Q: What does MACE-MPA-0 (machine-learned potential) give for Ba$_4$YSbS$_8$ in No. 65?
A: The unit cell volume is 839.7 Å³, the number of atoms in the cell is 28 and the volume per atom is 29.99 Å³.

Q: What does WC give for Li2FeCoP2 in P-4m2?
A: The unit cell volume is 77.64 Å³ and the number of atoms in the cell is 6.

Task: estimate the rev-vdW-DF2 result for HgGaCl4 in C2/m.
Answer: unit cell volume 722.4 Å³ and number of atoms in the cell 24

Q: What does r²SCAN give for La$_2$ZnGa$_4$Al$_3$ in No. 115?
A: The unit cell volume is 203.5 Å³, the number of formula units Z is 1 and the volume per atom is 20.35 Å³.

Task: estimate the PBEsol result for RuIr in No. 164.
Answer: unit cell volume (4 atoms) 54.76 Å³ and volume per atom 13.69 Å³

Task: estimate the PBE result for TiNb$_2$V$_3$Co$_6$ in No. 186.
Answer: unit cell volume (24 atoms) 314.4 Å³ and volume per atom 13.10 Å³

Task: estimate the r²SCAN result for NaS4TaW in No. 51.
Answer: unit cell volume 271.6 Å³, number of atoms in the cell 14 and volume per atom 19.40 Å³

Task: estimate the PET-MAD-S 1.6 (machine-learned potential) result for InAlAs$_2$ in No. 156.
Answer: unit cell volume 102.3 Å³ and number of formula units Z 1

Q: What does AM05 give for KYS$_2$ in No. 166?
A: The unit cell volume (hexagonal axes) is 306.1 Å³, the number of formula units Z is 3 and the volume per atom is 25.50 Å³.

Task: estimate the r2SCAN+D4 result for BiSe in No. 160.
Answer: unit cell volume (hexagonal axes, Z = 15) 894.0 Å³

Q: What does PBE give for Cu$_2$ZrGa in No. 225?
A: The unit cell volume is 242.7 Å³ and the number of atoms in the cell is 16.

Task: estimate the optB86b-vdW result for Tl2HgF2 in I4/mmm.
Answer: unit cell volume (Z = 2) 233.6 Å³

Task: estimate the PBEsol result for Ba$_8$Sb$_4$OH$_2$ in No. 139.
Answer: unit cell volume (30 atoms) 1004 Å³

Q: What does BLYP give for Ti$_2$AlN MAX phase?
A: The unit cell volume (Z = 2) is 110.6 Å³.

Task: estimate the r²SCAN result for L10 CuPd.
Answer: unit cell volume 26.57 Å³ and number of atoms in the cell 2

Task: estimate the r²SCAN result for MnNi$_3$Ga$_2$ in No. 123.
Answer: unit cell volume (Z = 1) 72.36 Å³

Q: What does PBE+D3(BJ) give for cubic GaSb?
A: The unit cell volume (Z = 4) is 230.1 Å³ and the volume per atom is 28.76 Å³.

Q: What does r2SCANh give for Bi$_8$Ge$_5$SiO$_{24}$ in No. 82?
A: The unit cell volume is 1155 Å³ and the number of atoms in the cell is 76.

Task: estimate the r²SCAN result for PtSnTe in Pca21.
Answer: unit cell volume (Z = 4) 280.4 Å³ and volume per atom 23.37 Å³

Q: What does r²SCAN give for In2GaPAs2 in Pm?
A: The unit cell volume (12 atoms) is 307.8 Å³.

Q: What does r2SCAN+D4 give for H$_2$S$_3$Cl$_3$F$_3$ in No. 1?
A: The unit cell volume is 209.1 Å³, the number of atoms in the cell is 11 and the volume per atom is 19.01 Å³.

Q: What does HSE06 give for NaCu$_3$O$_2$ in No. 72?
A: The unit cell volume (24 atoms) is 313.7 Å³ and the volume per atom is 13.07 Å³.

Task: estimate the PBEsol result for Heusler Rh$_2$CuSn.
Answer: unit cell volume (16 atoms) 230.1 Å³ and volume per atom 14.38 Å³

Q: What does r2SCAN+rVV10 give for Sn$_3$SbAs in No. 164?
A: The unit cell volume is 319.5 Å³, the number of atoms in the cell is 10 and the volume per atom is 31.95 Å³.

Task: estimate the r²SCAN result for Sm$_2$HfN$_3$ in No. 15.
Answer: unit cell volume (Z = 4) 344.9 Å³

Q: What does r²SCAN give for Sc$_6$Se$_5$ in No. 12?
A: The unit cell volume (22 atoms) is 467.5 Å³ and the volume per atom is 21.25 Å³.

Q: What does r²SCAN give for ZnS$_2$ in No. 205?
A: The unit cell volume (Z = 4) is 210.5 Å³.

Task: estimate the revPBE result for Na$_2$CdGeO$_4$ in No. 25.
Answer: unit cell volume 98.89 Å³, number of formula units Z 1 and volume per atom 12.36 Å³

Q: What does HSEsol give for rhombohedral CsGeCl$_3$?
A: The unit cell volume (hexagonal axes, Z = 3) is 517.2 Å³ and the volume per atom is 34.48 Å³.

Q: What does PBEsol give for Ba$_3$La$_6$CoCu$_2$ in No. 163?
A: The unit cell volume is 863.3 Å³, the number of formula units Z is 2 and the volume per atom is 35.97 Å³.

Q: What does r2SCAN+SOC give for kesterite Ag$_2$ZnSiS$_4$?
A: The unit cell volume (16 atoms) is 332.2 Å³ and the volume per atom is 20.76 Å³.

Task: estimate the r2SCAN+U+rVV10 result for Rb$_2$MnI$_6$ in No. 225.
Answer: unit cell volume 1398 Å³, number of formula units Z 4 and volume per atom 38.82 Å³